Simulation summary

bertrandite (Be4Si2O7(OH)2) by r²SCAN → distance between the nearest hydrogen and oxygen atoms 0.97 angstrom, distance between the nearest silicon and oxygen atoms 1.61 angstrom, distance between the nearest beryllium and oxygen atoms 1.62 angstrom